Calculated properties

When a-SiO2/largely crystalline HfO2 with a mixed LaO_x–ZrO_x layer (50% La, 50% Zr, dose 3.6×10¹⁴ cations/cm²) is calculated with r2SCAN with HSE06's opening (remark: a learned potential made the glass; this method failed its lab check), the computed slab gap is 5.043 eV.